DFT results

Task: estimate the PET-OMAD-S (machine-learned potential) result for Au2AgIn (space group #123) (remark: without LO-TO splitting).
Answer: top zone-centre optical mode 145 cm^-1

Q: What does r2SCAN give for Sc3C4 (space group #128) (remark: without LO-TO splitting)?
A: The top zone-centre optical mode is 1721 cm^-1.

Task: estimate the MACE-MPA-0 (machine-learned potential) result for CaMgZnSi2 (space group #119) (remark: without LO-TO splitting).
Answer: top zone-centre optical mode 374 cm^-1

Task: estimate the rVV10 result for C34H20F4O2 (space group P-1) (at 6 GPa) (remark: doubtful: the cell isn't fully relaxed; without LO-TO splitting).
Answer: top zone-centre optical mode 3201 cm^-1

Q: What does r2SCAN give for Sc2GeSe (space group #166) (remark: without LO-TO splitting)?
A: The top zone-centre optical mode is 261 cm^-1.

Q: What does PBEsol give for VFeF6 (space group R-3) (-1% biaxial strain in the (0001) plane) (remark: without LO-TO splitting)?
A: The top zone-centre optical mode is 559 cm^-1.

Task: estimate the r2SCAN result for MgZrNi2Bi2 (space group #122) (remark: without LO-TO splitting).
Answer: top zone-centre optical mode 233 cm^-1

Task: estimate the r2SCAN+D3(BJ) result for KAgF2 (space group #194) ((11-20)-plane biaxial strain: -3%) (remark: without LO-TO splitting).
Answer: top zone-centre optical mode 366 cm^-1